{"formula": "CaSnB2O6", "sg": "R-3", "xc": "DD-r2SCANH with spin-orbit coupling", "Eg^dir − Eg (DD-r2SCANH) [eV]": 0.36}
{"formula": "Ca2SiS4", "sg": "Pnma", "xc": "r2SCAN shifted to the HSE06 gap", "refractive index in the long-wavelength limit": 2.05, "electronic dielectric constant": 4.20, "real refractive index (589 nm)": 2.11, "Δn (long-wavelength limit)": 0.029, "double refraction for 589 nm light": 0.032, "Abbe coefficient": 24}
{"formula": "PtVTi2", "sg": "P4_2/mmc", "xc": "DFT (r2SCAN)", "imaginary part of the interband dielectric function at 3 eV": 13, "imaginary part of the interband dielectric function at 5 eV": 11}
{"formula": "InCo5Sc2B2", "sg": "P4/mbm", "xc": "DFT (r2SCAN)", "g(EF) [per eV per atom]": 0.31}
{"formula": "AlGa2Ni5", "sg": "Cmmm", "xc": "DFT (r2SCAN)", "bulk modulus K [GPa]": 189}
{"formula": "RhYBa2O6", "sg": "Fm-3m", "xc": "DFT (r2SCAN)", "imaginary part of the interband dielectric function at 3 eV": 0.47, "imaginary part of the interband dielectric function at 5 eV": 5.6}
{"formula": "Al2GaInP2Sb2", "sg": "Pm", "xc": "PET-MAD-S 1.6 (machine-learned potential)", "isotropic aggregate VP [km s⁻¹]": 4.820, "vt (polycrystal) [km s⁻¹]": 2.691, "Debye temperature ΘD from the average sound velocity [K]": 301.5}
{"formula": "ZnMg2N2", "sg": "C2/m", "xc": "DFT-PBEsol", "electron effective mass [m₀]": 0.17}
{"formula": "WLuBa2O6", "sg": "P4/mmm", "case": "uniaxial [100] strain of -1%", "xc": "MVS", "density of electronic states g(E) within roughly 0.2 eV on either side of the Fermi level [states/eV per atom]": 0.127}
{"formula": "SrCeAg2Br8", "sg": "P-1", "xc": "r2SCAN+rVV10", "average Bader volume of Ag [Å^3]": 22.9, "average Bader volume of Sr [Å^3]": 19.9, "average Bader volume of Ce [Å^3]": 18.8, "average Bader volume of Br [Å^3]": 37.1}
{"formula": "rutile GeO2", "sg": "P4_2/mnm", "xc": "a calculation of effective masses (r2SCAN on HSE06's structure, without spin-orbit coupling)", "mean hole effective mass mh* [m₀]": 1.39, "smallest principal effective mass of holes [m₀]": 1.22, "hole effective mass in the heaviest direction [m₀]": 1.90, "hole density-of-states effective mass [m₀]": 1.37, "vertical energy spacing from the valence band edge to the next band below [eV]": 0.82, "minimum energy spacing between the highest and second-highest valence bands near the band edge [eV]": 0.72}
{"formula": "Ba2SrO3", "sg": "P-3m1", "case": "holes", "xc": "r2SCAN with spin–orbit coupling", "(S²σ/τ)_max at T = 300 K [×10¹⁰ W/(m K² s)]": 26, "(S²σ/τ)_max at T = 600 K [×10¹⁰ W/(m K² s)]": 46, "(S²σ/τ)_max at T = 900 K [×10¹⁰ W/(m K² s)]": 54}
{"formula": "NpCa2LiSe4", "sg": "P2/m", "xc": "r2SCAN+rVV10", "electron effective mass [m₀]": 0.25}
{"formula": "MnScCl6", "sg": "C2", "xc": "r2SCAN+U+rVV10", "volume [Å^3/atom]": 24.4}
{"formula": "SrGa2As2O7", "sg": "R32", "case": "Si on Ga's site, in the growth that favours it most", "xc": "r2SCAN with HSE06 band edges", "remark": "further charges may be stable; The perfect crystal gains by a distortion that a defect or a carrier set off in another calculation, so it is probably unstable at 0 K, and these numbers are for the undistorted form", "formation energy (EF = Eg/2) [eV]": 0.48}
{"formula": "VMn4Cu3Te8", "sg": "P-42m", "xc": "r2SCAN+rVV10", "max. atomic moment [μB]": 4.09, "saturation magnetisation μ_0M_s [T]": 0.00, "energy by which FM order is favored over the best competing order [meV per magnetic atom]": -446}